Calculated properties

Calculations on NiO (Fm-3m) with r2SCAN+rVV10 yield a unit cell volume of 71.44 Å³, a number of atoms in the cell of 8 and a volume per atom of 8.930 Å³.
With MACE-MPA-0+D3(BJ) (machine-learned potential), we obtain for LiBi4Sb4InTe14 (P2/m) a unit cell volume (24 atoms) of 761.9 Å³.
With PBEsol, we obtain for La3MnGa3Ge2 (P-62m) (remark: not the ground state) a unit cell volume of 193.8 Å³ and a number of formula units Z of 1.
With LDA, we obtain for TiSnS4 (Imma) a volume of the unit cell of 495.8 Å³ and a number of formula units Z of 4.
Calculations on ScSnO (P4/nmm) with r2SCAN yield a unit-cell volume (6 atoms) of 105.1 Å³.
With r2SCAN, we obtain for Cu3NiCr8S16 (R3m) a cell volume (hexagonal axes) of 1425 Å³ and a number of formula units Z of 3.
Calculations on K2CaCdBiSb (I212121) with PBEsol yield a unit-cell volume of 826.6 Å³ and a number of formula units Z of 4.
Calculations on MoSi (P213) with r2SCAN+rVV10 yield a unit cell volume of 114.3 Å³, a number of atoms in the cell of 8 and a volume per atom of 14.29 Å³.
Calculations on HfPdH (P4/nmm) with r2SCAN yield a cell volume of 76.38 Å³ and a number of atoms in the cell of 6.
Calculations on Sr2MgNi3Ge4 (P-4m2) with r2SCAN yield a unit-cell volume (Z = 1) of 184.3 Å³.
With rev-vdW-DF2, we obtain for V2AgTe4 (P3m1) a unit cell volume (Z = 1) of 168.3 Å³.
Calculations on Ru3Rh (Pmm2) with r2SCAN+rVV10 yield a unit cell volume (4 atoms) of 53.68 Å³ and a volume per atom of 13.42 Å³.
Calculations on CoNiP2 (P4/mmm) with AM05 yield a unit-cell volume (4 atoms) of 43.68 Å³.
With r2SCAN+rVV10, we obtain for AuSn3P (P21/m) a unit cell volume of 249.7 Å³ and a number of atoms in the cell of 10.
Calculations on In2FeF4 (I4/mmm) with r2SCAN yield a volume of the conventional unit cell (Z = 2) of 234.0 Å³.
With SevenNet-l3i5 (machine-learned potential), we obtain for KAcPb2Se4 (I4/mmm) a unit cell volume of 509.6 Å³ and a number of atoms in the cell of 16.
Calculations on Ta5NbC4 (C2/m) with PBEsol yield a unit-cell volume of 253.4 Å³ and a number of formula units Z of 2.
Calculations on Tl2Ga2SbBi3 (Pm) with MACE-MPA-0 (machine-learned potential) yield a unit cell volume of 244.0 Å³ and a number of formula units Z of 1.
With r2SCAN, we obtain for CoIn3 (P42/mnm) a volume of the unit cell (Z = 4) of 328.6 Å³.
Calculations on CaLa2Se4 (I-42d) with r2SCAN+rVV10 yield a unit-cell volume of 732.2 Å³ and a number of formula units Z of 4.
Calculations on Sr4ON2 (C2/m) with r2SCAN+rVV10 yield a cell volume of 302.3 Å³ and a number of formula units Z of 2.
Calculations on SnGeSi4 (P3m1) with r2SCAN yield a cell volume V (Z = 1) of 136.5 Å³.
With CHGNet 0.3.0 (machine-learned potential), we obtain for RhCo (R-3m) a unit cell volume (hexagonal axes, Z = 3) of 76.28 Å³.
Calculations on Li4H3F (P3m1) with HSE06 yield a unit-cell volume (8 atoms) of 78.48 Å³ and a volume per atom of 9.810 Å³.
With CHGNet 0.3.0 (machine-learned potential), we obtain for ordered GaAs0.5Sb0.5 (Pmm2) a cell volume V of 319.7 Å³ and a number of atoms in the cell of 12.
With r2SCAN+rVV10, we obtain for SnBiSbSe4 (R3m) a cell volume (hexagonal axes, 21 atoms) of 586.4 Å³.
With r2SCAN, we obtain for antiperovskite Mn3NiN (Pm-3m) a unit cell volume (5 atoms) of 58.40 Å³.
With r2SCAN, we obtain for Ag2Al2SeS3 (C2) a unit-cell volume of 352.2 Å³ and a number of formula units Z of 2.
Calculations on Al5InAs6 (P-31m) with BEEF-vdW yield a unit cell volume of 236.4 Å³, a number of atoms in the cell of 12 and a volume per atom of 19.70 Å³.
Calculations on calcite-type CdCO3 with r2SCAN yield a conventional cell volume (hexagonal axes) of 345.0 Å³ and a number of atoms in the cell of 30.
With vdW-DF-cx, we obtain for Y3ScIr4 (P4/mmm) a cell volume of 147.9 Å³ and a number of atoms in the cell of 8.
With r2SCAN, we obtain for Ti4Pd (I4/mmm) a conventional cell volume (Z = 2) of 165.3 Å³ and a volume per atom of 16.53 Å³.